Calculated properties

[r2SCAN+rVV10] monoclinic C2H8Cl2CoN4S2 (space group Cc, no. 9): elastic constant (C11) = 36.4 GPa, elastic constant (C12) = 14.9 GPa, elastic constant (C13) = 14.4 GPa, elastic constant (C22) = 15.4 GPa, elastic constant (C23) = 8.7 GPa, elastic constant (C33) = 31.4 GPa
[DFT (r2SCAN)] monoclinic Al1 Si1 Zr2 (space group P21/m, no. 11): interband ε2 (3 eV) = 14, interband ε2 (5 eV) = 9.8
[DFT (PBEsol)] tetragonal P4 Pd1 Si3 (space group I-42m, no. 121), Bi dopant on a Si site (Bi_Si) (site 2 of 2), site fraction 1/12: calculated gap between filled and empty levels = 0.000 eV
[DFT (r2SCAN)] orthorhombic Ga4 La1 Mg2 (space group Immm, no. 71): interband ε2 (3 eV) = 14, interband ε2 (5 eV) = 6.7
[DFT (PBEsol)] O4 Sr1 W1, (010) surface slab, ≈12-Å-thick layer with the outermost O substituted by S, indices in the ordered crystal's lattice basis: ionization energy = 6.3 eV
[r2SCAN+rVV10] YSi2(001) [I41/amd]/InSb(110) [F-43m] (remark: this method failed a lab check: work of separation): work of separation = 0.91 J/m²
[TASK] TiNb3C2N2 (space group R3m): density of states within about 0.4 eV of the Fermi level = 0.289 states/eV per atom
[r2SCAN+U] triclinic Cr2 Mn3 O24 P6 Ti1 (space group P1, no. 1): volume = 12 Å³ per atom
[DFT (r2SCAN)] orthorhombic Ba3 O7 Sr4 (space group Immm, no. 71), evaluated at temperature T = 300 K: median free path (heat carriers) = 10 nm, median speed (heat carriers) = 2.5 km/s, median lifetime (heat carriers) = 4.1 ps
[Ziman's formula (on r2SCAN's electron-phonon coupling, with PBEsol's spin-orbit correction)] orthorhombic Ti1 W3 (space group Immm, no. 71): rise of the phonon-limited resistivity with temperature at 300 K in r2SCAN, with any correction for spin-orbit coupling = 0.379 % per K
[DFT-LDA] La4As3S (space group Cmmm): density = 6.26 g/cm³, energy above competing phases = 2 meV/atom, states at Fermi level = 0.27 per eV per atom
[DFT (r2SCAN)] tetragonal C1 Cu1 Mn1 Sc2 (space group P4/mmm, no. 123): nearest neighbours (Mn–C) = 1.92 Å, nearest neighbours (Sc–C) = 2.25 Å, nearest neighbours (Sc–Cu) = 2.96 Å